DFT results

Within DFT (r2SCAN), Hf4MnRh3 (P4/mmm, #123) (remark: metallic, and in good metals electrons carry most of the heat) is found to have a bulk over shear modulus of 2.95, a longitudinal sound speed of 4.51 km/s, a transverse sound speed of 2.18 km/s, a mean sound speed of 2.45 km/s, a Debye temperature of 285 K and a minimum lattice thermal conductivity of 0.75 W/(m K).

chalcopyrite InGaAs2 was studied in hybrid DFT (HSE06), where its calculated band gap equals 0.77 eV. Experiment gives Ga0.5In0.5As (alloy, F-43m) a band gap of 0.72 eV (polycrystal, 300 K, direct, n = 5e16 to 2.5e18 cm-3, photoconductivity).

Within MACE-MPA-0 (machine-learned potential), Ca2MgPt4Al3 (P-4m2, #115) is found to have a bulk modulus of 85 GPa.

a film of cubic RuAl(110) on orthorhombic Cu3PSe4(010) was studied in r2SCAN+rVV10 (remark: this method failed a lab check: work of separation), where its work of separation equals 1.94 J/m².

Within DFT (r2SCAN), a (3 1 1)-oriented Zr4Os2N surface (Fd-3m, #227) is found to have a surface energy of 2.37 J/m2.

YZrNi8B2 (P6/mmm) was studied in DFT (r2SCAN), where its bulk modulus equals 189 GPa.

Within PBEsol+DMFT, Ti2MnSeS5 (Cm, #8) is found to have a largest lasting moment of a d shell in the paramagnet of 2.985 μB and a largest instantaneous moment of a d shell of 3.244 μB.

Hg4P6N12S (I-43m) was studied in PET-OMat-S (machine-learned potential), where its lowest optical phonon at the zone centre (negative if imaginary) equals 61.74 cm⁻¹.

Within DFT (r2SCAN), Ba2Rh2Zn3 (C2/m, #12) is found to have an elastic constant (C44) of 38.1 GPa, an elastic constant (C55) of 16.6 GPa, an elastic constant (C66) of 20.2 GPa, an elastic constant (C15) of -8.2 GPa, an elastic constant (C25) of 5.5 GPa and an elastic constant (C35) of 12.9 GPa.

Within DFT (r2SCAN), a (3 1 0)-oriented Ta3Nb7 surface (C2/m, #12) is found to have a surface energy of 2.52 J/m2.

Within DFT (r2SCAN), Pd3Au5 (Cmmm, #65) is found to have a formation energy of -0.10 eV/atom.

Zr4InC2Se (P-6m2, #187) was studied in DFT (r2SCAN), where its electrons per atom (filled shells, C 2p) equals 3.3, its band centre from the Fermi level (filled shells, C 2p) equals -3.33 eV, its electrons per atom (filled shells, Se 4p) equals 4.6 and its band centre from the Fermi level (filled shells, Se 4p) equals -4.62 eV.

Within DFT (r2SCAN), a (1 0 0)-oriented LiGdMo2O8 surface (P2/c, #13) is found to have a surface energy of 0.28 J/m2.

Rb3LaPm2S6 (C2/m, #12) was studied in hybrid DFT (HSE06) (remark: 4f levels left out), where its calculated band gap equals 3.25 eV.

Within DFT (r2SCAN), YMg6Ag2 (P4/mmm, #123) is found to have a width of hyperbolic range of 0.00 eV and a mean interband ε2 from 800 to 2500 nm of 35.

cubic CdSe (F-43m, #216) was studied in SCAN+rVV10, where its calculated smallest direct gap equals 0.916 eV. In experiments on CdSe (F-43m), the band gap is 1.7 eV (zincblende, 300 K).